{"formula": "CoTiN₂", "sg": "#156", "xc": "DFT-PBEsol", "formation energy [eV per atom]": -0.84}
{"formula": "VMo₂N₃", "sg": "#155", "xc": "OFR2", "formation energy [eV per atom]": -0.87}
{"formula": "NbV₃Pd₈", "sg": "#12", "xc": "DFT-PBEsol", "formation energy [eV per atom]": -0.34}
{"formula": "C36H44", "sg": "P-1", "xc": "r²SCAN+rVV10", "formation energy [eV per atom]": -0.08}